First-principles data

r2SCAN+rVV10 run on rhombohedral ordered SnSe1.5Te0.5 (space group R3m, no. 160) finished: average volume per atom = 26.5 Å³ per atom
r2SCAN+rVV10 run on C14H8Cl2F4Hg2O2 (space group Cc) finished: average volume per atom = 12.3 Å³ per atom